GaAlO3 (R-3), temperature: 300, bands: hse06, carriers: electrons, doping: 19 by AMSET (r²SCAN's bands fitted to HSE06's, with spin-orbit coupling) -> S (AMSET, n_e = 10¹⁹ cm⁻³, T = 300 K) -138 μV K⁻¹, maximum n-type power factor at 300 K (AMSET) 4.5 μW/(cm K²), AMSET power factor at 300 K and optimal electron doping along the most favourable axis 4.6 μW/(cm K²), thermoelectric power factor (PF) anisotropy ratio, best/worst axis, with electron doping optimised for the best axis (AMSET, T = 300 K) 1.0, zT_max (n-type, 300 K, assumed κ_lat) 0.13